Calculated properties

We ran r2SCAN on Hf₄AuC₂Sb (P6̄m2, no. 187) and found that its width of the hyperbolic frequency range is 0.00 eV and its mean interband ε″ (800–2500 nm) is 45. When the orthorhombic perovskite YScO₃ (100)/cubic CeO₂ (110) interface is calculated with r2SCAN+rVV10, the interface separation energy is 1.55 J/m2, the shortest distance across the interface is 2.17 Å and the interfacial dipole is 0.458 eV. When the gamma-Li₃PS₄(110) surface (outermost layer Li, subsurface S, Li and S, from the bulk band edges) is calculated with r2SCAN, the surface electron affinity (EA) is 2.86 eV. We ran r2SCAN+rVV10 on sodium thallium oxide (NaTlO) (Pmmn, no. 59) and found that its hole eff. mass (c direction) is 0.45 m_0, its mh* (∥ b) is 0.75 m_0 and its mh* along a is 2.5 m_0.